DFT results

formula; symmetry; functional; result
MgO6H12I8; P-1; r2SCAN+rVV10; "Vzz(Mg) -0.158 ×10²¹ V/m²; asymmetry parameter η of the Mg EFG tensor 0.77; magnitude of e²qQ/h at the Mg site 0.763 MHz; highest pure quadrupole resonance frequency of magnesium 0.210 MHz"
CuIn4SbS8; R3m; r²SCAN; "Vzz(Cu) -0.67 ×10²¹ V/m²; asymmetry parameter η of the Cu EFG tensor 0.00; magnitude of e²qQ/h at the Cu site 3.58 MHz; highest pure quadrupole resonance frequency of copper 1.79 MHz; Vzz(Sb) -3.15 ×10²¹ V/m²; asymmetry parameter η of the Sb EFG tensor 0.00"
Ba2 Rh2 Si1; C2/c; r²SCAN; "Vzz(Si) 3.21 ×10²¹ V/m²; asymmetry parameter η of the Si EFG tensor 0.43"
Cu1 Sc2 Y1; Pnma; r²SCAN; "Vzz(Y) -4.55 ×10²¹ V/m²; asymmetry parameter η of the Y EFG tensor 0.45; Vzz(Sc) 1.92 ×10²¹ V/m²; asymmetry parameter η of the Sc EFG tensor 0.43; magnitude of e²qQ/h at the Sc site 10.2 MHz; highest pure quadrupole resonance frequency of scandium 2.14 MHz"
Ni2 Si3 Y3; Cmcm; r²SCAN; "Vzz(Ni) 2.58 ×10²¹ V/m²; asymmetry parameter η of the Ni EFG tensor 0.87; magnitude of e²qQ/h at the Ni site 10.1 MHz; highest pure quadrupole resonance frequency of nickel 5.64 MHz"
Rb1 Te3 U1 Zn1; P2_1/m; r2SCAN+rVV10; "Vzz(Rb) -1.54 ×10²¹ V/m²; asymmetry parameter η of the Rb EFG tensor 0.89; magnitude of e²qQ/h at the Rb site 4.97 MHz; highest pure quadrupole resonance frequency of rubidium 2.80 MHz; Vzz(Zn) -1.86 ×10²¹ V/m²; asymmetry parameter η of the Zn EFG tensor 0.06"
Al1 Cr1 Ga1; P4_2/mmc; r²SCAN; "Vzz(Cr) -3.27 ×10²¹ V/m²; asymmetry parameter η of the Cr EFG tensor 0.00; magnitude of e²qQ/h at the Cr site 11.9 MHz; highest pure quadrupole resonance frequency of chromium 5.94 MHz; Vzz(Ga) 14.2 ×10²¹ V/m²; asymmetry parameter η of the Ga EFG tensor 0.44"
Ag1 Nb1 Zr1; P4/nmm; r²SCAN; "Vzz(Zr) 2.01 ×10²¹ V/m²; asymmetry parameter η of the Zr EFG tensor 0.00; magnitude of e²qQ/h at the Zr site 8.56 MHz; highest pure quadrupole resonance frequency of zirconium 2.57 MHz; Vzz(Nb) 5.52 ×10²¹ V/m²; asymmetry parameter η of the Nb EFG tensor 0.00"
TlZnInF6; Imma; r²SCAN; "Vzz(In) -5.29 ×10²¹ V/m²; asymmetry parameter η of the In EFG tensor 0.66; magnitude of e²qQ/h at the In site 98.7 MHz; highest pure quadrupole resonance frequency of indium 15.9 MHz"
Fe4 Ni3 V1; Immm; r²SCAN; "Vzz(V) 0.07 ×10²¹ V/m²; asymmetry parameter η of the V EFG tensor 0.37; magnitude of e²qQ/h at the V site 0.094 MHz; highest pure quadrupole resonance frequency of vanadium 0.020 MHz"
C22H16AgN2O8S8; P-1; r2SCAN+rVV10; "Vzz(Ag) -37.5 ×10²¹ V/m²; asymmetry parameter η of the Ag EFG tensor 0.06; Vzz(N) -9.27 ×10²¹ V/m²; asymmetry parameter η of the N EFG tensor 0.04; magnitude of e²qQ/h at the N site 4.58 MHz; highest pure quadrupole resonance frequency of nitrogen 3.48 MHz"
RhAgZn4; C2/m; r²SCAN; "Vzz(Rh) 3.43 ×10²¹ V/m²; asymmetry parameter η of the Rh EFG tensor 0.27; Vzz(Ag) -1.57 ×10²¹ V/m²; asymmetry parameter η of the Ag EFG tensor 0.44"
K2PtCl6-type K2SiH6; -; r²SCAN; "Vzz(K) 0.00 ×10²¹ V/m²; Vzz(Si) 0.00 ×10²¹ V/m²; Vzz(H) 0.81 ×10²¹ V/m²; asymmetry parameter η of the H EFG tensor 0.00; magnitude of e²qQ/h at the H site 0.056 MHz; highest pure quadrupole resonance frequency of hydrogen 0.042 MHz"
Ag1 In3 Sr2 Zn4; P-4m2; r²SCAN; "Vzz(Sr) 1.57 ×10²¹ V/m²; asymmetry parameter η of the Sr EFG tensor 0.22; magnitude of e²qQ/h at the Sr site 11.6 MHz; highest pure quadrupole resonance frequency of strontium 1.93 MHz; Vzz(Ag) 5.58 ×10²¹ V/m²; asymmetry parameter η of the Ag EFG tensor 0.00"
Ca4 Ir1 Zn1; C2/c; r²SCAN; "Vzz(Zn) 0.49 ×10²¹ V/m²; asymmetry parameter η of the Zn EFG tensor 0.39; magnitude of e²qQ/h at the Zn site 1.44 MHz; highest pure quadrupole resonance frequency of zinc 0.421 MHz"
Mn1 Ni4; I4/m; r²SCAN; "Vzz(Mn) 0.37 ×10²¹ V/m²; asymmetry parameter η of the Mn EFG tensor 0.00; magnitude of e²qQ/h at the Mn site 2.93 MHz; highest pure quadrupole resonance frequency of manganese 0.880 MHz; Vzz(Ni) -2.41 ×10²¹ V/m²; asymmetry parameter η of the Ni EFG tensor 0.17"
Ba3NiGe2O8; P-3m1; r2SCAN+U; "Vzz(Ni) -0.063 ×10²¹ V/m²; asymmetry parameter η of the Ni EFG tensor 0.18; magnitude of e²qQ/h at the Ni site 0.247 MHz; highest pure quadrupole resonance frequency of nickel 0.124 MHz; Vzz(Ge) -7.30 ×10²¹ V/m²; asymmetry parameter η of the Ge EFG tensor 0.01"
Cl2 O2 Sr2 Zn1; I4/mmm; r²SCAN; "Vzz(Cl) 1.11 ×10²¹ V/m²; asymmetry parameter η of the Cl EFG tensor 0.00; magnitude of e²qQ/h at the Cl site 2.20 MHz; highest pure quadrupole resonance frequency of chlorine 1.10 MHz"
Bi1 Ga3 Pt4 Sr2; P-4m2; r²SCAN; "Vzz(Sr) 2.20 ×10²¹ V/m²; asymmetry parameter η of the Sr EFG tensor 0.73; magnitude of e²qQ/h at the Sr site 16.2 MHz; highest pure quadrupole resonance frequency of strontium 2.58 MHz; Vzz(Bi) -28.5 ×10²¹ V/m²; asymmetry parameter η of the Bi EFG tensor 0.00"
ordered EuCd0.5Zn0.5; P4/mmm; r²SCAN; "Vzz(Eu) -1.30 ×10²¹ V/m²; asymmetry parameter η of the Eu EFG tensor 0.00; magnitude of e²qQ/h at the Eu site 28.4 MHz; highest pure quadrupole resonance frequency of europium 8.52 MHz; Vzz(Cd) -1.53 ×10²¹ V/m²; asymmetry parameter η of the Cd EFG tensor 0.00"
Ag1 Cr1 Hf1 S4; Imma; r²SCAN; "Vzz(Ag) -4.09 ×10²¹ V/m²; asymmetry parameter η of the Ag EFG tensor 0.73; Vzz(Cr) -1.06 ×10²¹ V/m²; asymmetry parameter η of the Cr EFG tensor 0.59; magnitude of e²qQ/h at the Cr site 3.84 MHz; highest pure quadrupole resonance frequency of chromium 2.03 MHz"
Bi2 La1 O8 Ru1; Cmmm; r²SCAN; "Vzz(La) 16.5 ×10²¹ V/m²; asymmetry parameter η of the La EFG tensor 0.16; magnitude of e²qQ/h at the La site 82.3 MHz; highest pure quadrupole resonance frequency of lanthanum 17.6 MHz; Vzz(Bi) -30.7 ×10²¹ V/m²; asymmetry parameter η of the Bi EFG tensor 0.67"
Ni3 Y1 Zn2; Cmmm; r²SCAN; "Vzz(Y) 9.63 ×10²¹ V/m²; asymmetry parameter η of the Y EFG tensor 0.45; Vzz(Zn) 6.74 ×10²¹ V/m²; asymmetry parameter η of the Zn EFG tensor 0.28; magnitude of e²qQ/h at the Zn site 19.9 MHz; highest pure quadrupole resonance frequency of zinc 5.87 MHz"
Ni1 Pt1 Zn2; P4/mmm; r²SCAN; "Vzz(Ni) 3.04 ×10²¹ V/m²; asymmetry parameter η of the Ni EFG tensor 0.00; magnitude of e²qQ/h at the Ni site 11.9 MHz; highest pure quadrupole resonance frequency of nickel 5.96 MHz; Vzz(Zn) 3.01 ×10²¹ V/m²; asymmetry parameter η of the Zn EFG tensor 0.63"